First-principles data

- ZrIrCu (Cmcm): HSE conventional cell volume (12 atoms) 196.4 Å³
- Zr2AgCd (Fm-3m): GGA-PBE cell volume (Z = 4) 338.9 Å³
- Pb2MoWO8 (I-4): DFT-LDA cell volume 336.1 Å³, number of formula units Z 2, volume per atom 14.01 Å³
- TiSb2O6(OH)2 (C2/m): r2SCAN+rVV10 cell volume V (Z = 2) 264.7 Å³
- MgRhIrAl (F-43m): r²SCAN unit cell volume 221.4 Å³, number of formula units Z 4, volume per atom 13.84 Å³
- MgP2 (Pna21): r²SCAN volume of the unit cell (12 atoms) 277.3 Å³
- CaCeGe2 (Cmcm): r2SCAN+rVV10 conventional cell volume 396.8 Å³, number of atoms in the cell 16, volume per atom 24.80 Å³
- Li2TaNbO6 (R3): GGA-PBEsol conventional cell volume (hexagonal axes, 30 atoms) 316.4 Å³
- PtNi2Al (I-4m2): DFT-LDA unit cell volume (Z = 2) 95.84 Å³
- ferroelectric orthorhombic HfO2: GGA-PBE cell volume V (Z = 4) 136.7 Å³, volume per atom 11.39 Å³
- VPd3 (P63/mmc): MEAM (force field) volume of the conventional unit cell (8 atoms) 115.9 Å³, volume per atom 14.49 Å³
- Sr4PbO6 (R-3c): optPBE-vdW unit cell volume (hexagonal axes, 66 atoms) 1095 Å³
- CuCoSeCl (I212121): r²SCAN unit cell volume 331.4 Å³, number of formula units Z 4, volume per atom 20.71 Å³
- Ti2Ga (Immm): GGA-PBEsol cell volume (Z = 2) 93.99 Å³
- Ru2GaGe (P4/mmm): r²SCAN cell volume V 53.96 Å³, number of formula units Z 1
- Ca4Au4Sb3As (Imm2): GGA-PBEsol cell volume 575.3 Å³, number of formula units Z 2